TiOsFeAl (space group F-43m), +2.4% biaxial strain in the (001) plane by PBEsol -> computed VBM–CBM gap 0.0 eV